Simulation summary

Calculations on Sr2NiO3Cl [P4/nmm] with r²SCAN+rVV10 yield a net magnetization of 0.14 μB per atom.
Calculations on Ag2Rb2F5 [P4/mmm] with r2SCAN meta-GGA yield a net magnetization of 0.03 μB per atom.
Calculations on U2Ni3Al [P63/mmc] with v2-sregTM yield a net magnetization of 0.50 μB per atom.
With HSE06 hybrid DFT, we obtain for MnFeCo3Ni2Pd [C2/m] a net magnetization of 1.88 μB per atom.
With DFT-LDA, we obtain for Pd4Ni [I4/mmm] (+1% uniaxial strain along [110]) a net magnetization of 0.37 μB per atom.
Calculations on FeZnF5 [P21/c] with r²SCAN+U yield a net magnetization of 0.00 μB per atom.
Calculations on PtPd5Co6Fe4 [P-1] with DFT (PBEsol) yield a net magnetization of 1.47 μB per atom.
Calculations on CuGe3Si [R-3m] with r2SCAN meta-GGA yield a net magnetization of 0.00 μB per atom.
Calculations on GaFeMo [P-62m] with r2SCAN meta-GGA yield a net magnetization of 0.00 μB per atom.
Calculations on CaBe5P4 [P21/c] with r2SCAN meta-GGA yield a net magnetization of 0.00 μB per atom.
Calculations on CdNi7 [Fm-3m] with r2SCAN meta-GGA yield a net magnetization of 0.53 μB per atom.
With r2SCAN meta-GGA, we obtain for Al3Fe3Mn2 [C2/m] a net magnetization of 1.57 μB per atom.
With r2SCAN meta-GGA, we obtain for Ga3Sr2Ge [Fmmm] a net magnetization of 0.00 μB per atom.
With r2SCAN meta-GGA, we obtain for Zn5Ni2Ti4 [P2/m] a net magnetization of 0.01 μB per atom.
Calculations on PaKCsCl6 [P-31c] with r²SCAN+rVV10 yield a net magnetization of 0.11 μB per atom.
Calculations on LiFe4P4O16 [C2] with r²SCAN+U yield a net magnetization of 0.04 μB per atom.